{"compound": "Sc4O4S3", "space_group": "Amm2", "method": "r²SCAN", "electron effective mass for density of states calculations [m_e]": 2.1, "effective conduction band density of states (300 K) [per cm³]": 7.4e+19, "spacing of the two lowest CBs [eV]": 0.51, "valence-band hole effective mass [m_e]": 0.71, "mh* (DOS) [m_e]": 0.92, "effective density of states in the valence band at room temperature [per cm³]": 2.2e+19}
{"compound": "C₁₁H₂₃N₃OS₂", "space_group": "P-1", "method": "r²SCAN+rVV10", "electron effective mass for density of states calculations [m_e]": 7.8, "effective conduction band density of states (300 K) [per cm³]": 5.4e+20, "spacing of the two lowest CBs [eV]": 0.05, "mh* (DOS) [m_e]": 26, "effective density of states in the valence band at room temperature [per cm³]": 3.4e+21, "energy spacing of the two uppermost valence bands [eV]": 0.00}